Calculated properties

Within r²SCAN, Ca2Pt4AgGe3 [P-4m2] is found to have a bare Drude plasma energy of 4.54 eV, a smallest principal Drude plasma energy ħω_p of 3.74 eV, a lowest bulk plasmon energy of 13.92 eV, a localized surface plasmon resonance quality factor −ε_1/ε_2 at 633 nm of 0.51, a solar energy absorption of an opaque layer of 39 % and a visible transmittance T_vis at a film thickness of 10 nm of 38 %.